First-principles data

According to r2SCAN+rVV10, a Co₂B(101)/Bi(01-12) stack has an ideal work of separation of 1.92 J m-2, a minimum interfacial distance of 2.56 Å and a contact potential difference of 0.53 eV.

At the r2SCAN+rVV10 level, Pd(001) in contact with Y₂Si₂O₇(110) (remark: this method failed a lab check: a work of adhesion's change between two substrates) shows an ideal work of separation of 1.16 J m-2, an adhesion energy Wad (capped at twice the metal's surface energy) of 1.16 J m-2 and a contact angle θ of 116 degrees.

At the r2SCAN+rVV10 level, a Sr₂Ru₃O₁₀(10-1)/Pd(100) stack shows an ideal work of separation of 2.06 J m-2, a minimum interfacial distance of 1.95 Å and a contact potential difference of 0.800 eV.

At the r2SCAN+rVV10 level, an Ir(110)/Hf₅Al₃N(10-10) stack, lattice match 3 shows an ideal work of separation of 5.61 J m-2, a minimum interfacial distance of 2.48 Å and a contact potential difference of 0.190 eV.

At the r2SCAN+rVV10 level, a Cr(110)/Ti₅Si₃(10-10) stack shows an ideal work of separation of 4.72 J m-2, a minimum interfacial distance of 2.37 Å and a contact potential difference of 0.0475 eV.

According to r2SCAN+rVV10, a SnSe(100) [Pnma]/InP(110) stack has an ideal work of separation of 0.444 J m-2, a minimum interfacial distance of 2.68 Å and an interfacial dipole shift of -0.640 eV.

At the r2SCAN+rVV10 level, Pd(111) in contact with BeAl₂O₄(100) (remark: this method failed a lab check: a work of adhesion's change between two substrates) shows an ideal work of separation of 1.60 J m-2, an adhesion energy Wad (capped at twice the metal's surface energy) of 1.60 J m-2 and a contact angle θ of 98.7 degrees.

According to r2SCAN+rVV10, Ia-3 Sc2O3(100) on Fm-3m MgO(100) has an ideal work of separation of 0.729 J m-2, a minimum interfacial distance of 1.91 Å and an interfacial dipole shift of 1.51 eV.

At the r2SCAN+rVV10 level, a CdTe(110)/InGaAs₂(112) [zincblende (110)] stack shows an ideal work of separation of 0.441 J m-2, a minimum interfacial distance of 2.57 Å and an interfacial dipole shift of -0.0693 eV.

According to r2SCAN+rVV10, a VRh₃(100)/Co₂Si(001) stack has an ideal work of separation of 4.82 J m-2, a minimum interfacial distance of 2.06 Å and a contact potential difference of 0.34 eV.

According to r2SCAN+rVV10, F-43m ZnTe(110) on F-43m TbNiSb(110) has an ideal work of separation of 1.58 J m-2, a minimum interfacial distance of 2.64 Å and an interfacial dipole shift of 0.46 eV.

At the r2SCAN+rVV10 level, a NaAlF₄(010)/MgTiO₃(10-14) stack shows an ideal work of separation of 0.584 J m-2, a minimum interfacial distance of 2.17 Å and an interfacial dipole shift of -1.44 eV.

According to r2SCAN+rVV10, Pm-3m VIr3(100) on Pm-3m TaIr3(100), fit 3 has an ideal work of separation of 7.81 J m-2, a minimum interfacial distance of 2.68 Å and a contact potential difference of 0.119 eV.

At the r2SCAN+rVV10 level, an In(110)/AlN(10-10) stack, lattice match 2 (remark: this method failed a lab check: work of separation) shows an ideal work of separation of 1.27 J m-2.

According to r2SCAN+rVV10, a FePt(101)/Nb₂O₅(100) stack (remark: this method failed a lab check: work of separation) has an ideal work of separation of 1.51 J m-2.

At the r2SCAN+rVV10 level, an AuSn(10-10)/CaB₂O₄(001) stack (remark: this method failed a lab check: work of separation) shows an ideal work of separation of 0.363 J m-2.

At the r2SCAN+rVV10 level, La(001) on ZrN(001) (rock salt structure) shows an ideal work of separation of 1.82 J m-2, an adhesion energy Wad (capped at twice the metal's surface energy) of 1.68 J m-2, a contact angle θ of 0 degrees and a vertical distance across the interface of 2.65 Å.

According to r2SCAN+rVV10, a CoPt(101)/bcc W(110) stack has an ideal work of separation of 5.09 J m-2, a minimum interfacial distance of 2.45 Å and a contact potential difference of 0.210 eV.

According to r2SCAN+rVV10, I4/mcm Ta2Ni(110) on P-6m2 WC(11-20) has an ideal work of separation of 5.89 J m-2, a minimum interfacial distance of 2.25 Å and a contact potential difference of -0.829 eV.

At the r2SCAN+rVV10 level, Fm-3m K2Pt(111) on Pnma MoO3(100) shows an ideal work of separation of 1.64 J m-2, a minimum interfacial distance of 2.02 Å and an interfacial dipole shift of -4.28 eV.

According to r2SCAN+rVV10, Cr(110) in contact with MoC(10−11) has an ideal work of separation of 3.95 J m-2, an adhesion energy Wad (capped at twice the metal's surface energy) of 3.95 J m-2, a contact angle θ of 74.9 degrees and a vertical distance across the interface of 2.01 Å.

According to r2SCAN+rVV10, a hexagonal MoS₂(0001)/SrTiO₃(100) stack has an ideal work of separation of 0.49 J m-2, a minimum interfacial distance of 2.83 Å and an interfacial dipole shift of -0.17 eV.

According to r2SCAN+rVV10, an YN(100)/Na₂PtO₂(001) stack has an ideal work of separation of 0.65 J m-2, a minimum interfacial distance of 2.51 Å and an interfacial dipole shift of 1.32 eV.

According to r2SCAN+rVV10, a PbS(100)/Ba₅Ta₄O₁₅(0001) stack has an ideal work of separation of 0.53 J m-2, a minimum interfacial distance of 2.53 Å and an interfacial dipole shift of 1.42 eV.

At the r2SCAN+rVV10 level, an YOF(0001)/SrGeTeO₆(0001) stack shows an ideal work of separation of 0.34 J m-2, a minimum interfacial distance of 2.57 Å and an interfacial dipole shift of 0.25 eV.

According to r2SCAN+rVV10, I4/mmm Rb2HgO2(001) on Fd-3m Ge(100) has an ideal work of separation of 0.940 J m-2, a minimum interfacial distance of 1.71 Å and an interfacial dipole shift of -1.76 eV.

At the r2SCAN+rVV10 level, Pnma CuSbS2(001) on I4/mmm Ca2ZnN2(110) shows an ideal work of separation of 0.804 J m-2, a minimum interfacial distance of 1.84 Å and an interfacial dipole shift of 1.36 eV.

According to r2SCAN+rVV10, a Cu₃Sn(100)/FeSe₂(010) stack (remark: this method failed a lab check: work of separation) has an ideal work of separation of 1.32 J m-2.

At the r2SCAN+rVV10 level, a SrS₂(112)/InS(010) stack shows an ideal work of separation of 0.72 J m-2, a minimum interfacial distance of 2.55 Å and an interfacial dipole shift of -1.99 eV.

At the r2SCAN+rVV10 level, a BaNbO₃(100)/Ir₄Si₅(001) stack shows an ideal work of separation of 2.32 J m-2, a minimum interfacial distance of 1.69 Å and a contact potential difference of -1.71 eV.

According to r2SCAN+rVV10, an Au(100)/MgTe₂O₅(010) stack (remark: this method failed a lab check: work of separation) has an ideal work of separation of 0.619 J m-2.

According to r2SCAN+rVV10, a NaCl(110)/Na₂PtO₂(001) stack has an ideal work of separation of 0.621 J m-2, a minimum interfacial distance of 2.34 Å and an interfacial dipole shift of 0.625 eV.